DFT results

V₂Ti in No. 139
functional: r2SCAN meta-GGA
volume of the unit cell: 92.40 Å³
number of formula units Z: 2

NaRb₂AsBr₂Cl₄ in No. 139
functional: r2SCAN meta-GGA
volume of the unit cell (20 atoms): 596.1 Å³
volume per atom: 29.81 Å³

Sn₄Pt₄MnLi₃ in No. 215
functional: r2SCAN+rVV10
remark: not the ground state
volume of the unit cell: 233.1 Å³
number of atoms in the cell: 12

TlCd₇P₁₆ in No. 1
functional: r2SCANh
volume of the unit cell: 1131 Å³
number of formula units Z: 2

PbTlYI₆ in No. 149
functional: r2SCAN meta-GGA
volume of the unit cell (9 atoms): 421.1 Å³

Au₄PdCa in No. 38
functional: BEEF-vdW
volume of the unit cell (Z = 2): 256.3 Å³

SnZrSr₂O₆ in No. 123
functional: rigid-ion Morse (force field)
volume of the unit cell (Z = 1): 139.3 Å³

Au3PtGa4 in P4/mmm
functional: DFT (PBEsol)
volume of the unit cell (8 atoms): 130.4 Å³

Bi₂AuRh₂Cs₂ in No. 139
functional: r2SCAN meta-GGA
volume of the unit cell (Z = 2): 449.4 Å³
volume per atom: 32.10 Å³

Zn₅Au in No. 189
functional: r2SCAN meta-GGA
volume of the unit cell: 87.26 Å³
number of atoms in the cell: 6

K2HfCl4Br2 in I4/m
functional: r2SCAN meta-GGA
volume of the unit cell (18 atoms): 539.6 Å³
volume per atom: 29.98 Å³

Ga₆PSb₂As₃ in No. 1
functional: PBE0-1/3
volume of the unit cell (Z = 1): 288.4 Å³